{"compound": "C2H6FeO6", "space_group": "P2_1/c", "method": "r2SCAN+U+rVV10", "c-axis electron effective mass [m_0]": 8.0, "electron effective mass along [010] [m_0]": 8.7}
{"compound": "ZnCN2", "space_group": "R-3m", "method": "DFT-LDA", "remark": "doubtful: it includes the strain energy of another functional's geometry", "E_f [eV atom⁻¹]": -0.3}